Within DFT (r2SCAN), MgHgSe2 (No. 31) is found to have a unit cell volume (8 atoms) of 222.6 Å³.
Within DFT-PBEsol, BaCaHf2O6 (No. 38) is found to have a cell volume V (20 atoms) of 280.8 Å³ and a volume per atom of 14.04 Å³.
Within MACE-MPA-0 (machine-learned potential), Ti5Cu2Ni (I4/mmm) is found to have a cell volume V of 233.3 Å³ and a number of atoms in the cell of 16.
La2GeCl2 (No. 166) was studied in MACE-MPA-0+D3(BJ) (machine-learned potential), where its cell volume V (hexagonal axes, Z = 3) equals 440.2 Å³.
Within DFT-PBE, Pb4S2SeTe (No. 119) is found to have a unit cell volume of 481.1 Å³, a number of formula units Z of 2 and a volume per atom of 30.07 Å³.
AgAu3TeSe (No. 8) was studied in rVV10, where its unit cell volume equals 318.8 Å³ and its number of atoms in the cell equals 12.
Within DFT (LDA), Pb2NbO4 (No. 139) is found to have a cell volume V (Z = 2) of 204.3 Å³ and a volume per atom of 14.59 Å³.
Within r²SCAN+rVV10, YAlS3 (No. 15) is found to have a unit cell volume of 895.2 Å³ and a number of formula units Z of 8.
MgTiIrPt (I-4m2) was studied in DFT-PBEsol, where its unit cell volume (Z = 2) equals 118.5 Å³.
BaSrW2O8 (No. 82) was studied in DFT (r2SCAN), where its unit-cell volume equals 379.5 Å³ and its number of formula units Z equals 2.
Cd2ZnGa3As3S3 (No. 25) was studied in DFT (r2SCAN), where its cell volume equals 275.9 Å³ and its number of formula units Z equals 1.
MgCdHg2Se4 (P3m1) was studied in DFT-PBEsol, where its cell volume V (16 atoms) equals 450.1 Å³.
Within DFT (r2SCAN), MgAg4Ga3 (No. 12) is found to have a conventional cell volume of 276.5 Å³ and a number of formula units Z of 2.
D022 tantalum trialuminide was studied in EAM (force field), where its conventional cell volume equals 134.7 Å³ and its number of atoms in the cell equals 8.
Sn3MnO (Pm-3m) was studied in DFT (r2SCAN), where its cell volume V equals 105.0 Å³ and its number of formula units Z equals 1.
Within DFT-PBEsol, Cd2STe (No. 156) is found to have a unit-cell volume of 117.2 Å³ and a number of atoms in the cell of 4.